- CoSrGe in Pnma, orthorhombic: r2SCAN meta-GGA energy above hull 173 meV/atom, cohesive energy 3.77 eV/atom, density 5.03 g/cm³
- Na₂Si₂Se₅ in Cmcm, orthorhombic: r²SCAN+rVV10 energy above hull 0.0 meV/atom, cohesive energy 3.67 eV/atom, density 3.49 g/cm³ [expt.: Na2Si2Se5 (phase not stated): density = 3.47 g/cm³ (orthorhombic, experimental density)]
- MgSe in P63/m: r²SCAN+rVV10 energy above hull 120 meV/atom, cohesive energy 3.61 eV/atom, density 2.73 g/cm³ [expt.: MgSe (phase not stated): cohesive energy = 662 kJ/mol (heats of formation), density = 4.21 g/cm³]
- AuPS2 in Pm: r²SCAN+rVV10 energy above hull 23 meV/atom, cohesive energy 3.52 eV/atom, density 5.53 g/cm³, formation energy with spin-orbit coupling -0.135 eV/atom
- bonattite (CuSO₄·3H₂O): r²SCAN+rVV10 energy above hull 0.0 meV/atom, cohesive energy 3.91 eV/atom, density 2.75 g/cm³ [expt.: density = 2.66 g/cm³ (monoclinic)]
- Ag₃Ca₂Ba₃ in Cmcm, orthorhombic: r2SCAN meta-GGA energy above hull 23 meV/atom, cohesive energy 2.56 eV/atom, density 4.52 g/cm³
- C₁₈H₁₆O₅S in P1̄, triclinic: r²SCAN+rVV10 energy above hull 203 meV/atom, cohesive energy 5.08 eV/atom, density 1.54 g/cm³
- C₁₀H₈CdClN₃O₂ in P1̄, triclinic: r²SCAN+rVV10 energy above hull 212 meV/atom, cohesive energy 5.00 eV/atom, density 2.13 g/cm³